First-principles data

Ca(100) (Fm-3m) on ZrSiS(001) (P4/nmm); r2SCAN+rVV10; W_sep 1.28 J/m2; shortest nearest-neighbor distance across the interface 2.68 Å; ΔΦ (Ca relative to ZrSiS) -2.01 eV